Computed values

According to r²SCAN + SOC, orthorhombic CrCo₅Al₆ (Cmmm, no. 65) has a magnetic polarization J (spin only) of 0.33 T. According to r²SCAN + SOC, tetragonal MnNiCu₂ (I4̄m2, no. 119) has a magnetic polarization J (spin only) of 1.08 T. According to r²SCAN + SOC, TaV2O6 (Amm2) has a magnetic polarization J (spin only) of 0.36 T. At the r²SCAN + SOC level, SrVOSe2 (C2/m) shows a magnetic polarization J (spin only) of 0.13 T. According to r²SCAN + SOC, tetragonal Fe₄Co (I4/mmm, no. 139) has a magnetic polarization J (spin only) of 2.52 T. According to r²SCAN + SOC, triclinic C₂₀H₂₀MnN₂O₈ (P1̄, no. 2) has a magnetic polarization J (spin only) of 0.13 T. According to r²SCAN + SOC, rhombohedral Fe₃Pt (R3̄m, no. 166) has a magnetic polarization J (spin only) of 2.04 T. Measurements on Fe3Pt (Cu3Au (L1_2) type, ordered, Pm-3m) find a saturation moment per atom of 2.2 μB (extrapolated to 0 K, magnetization). At the r²SCAN + SOC level, orthorhombic Ni₆Cu₅Zn (Immm, no. 71) shows a magnetic polarization J (spin only) of 0.14 T.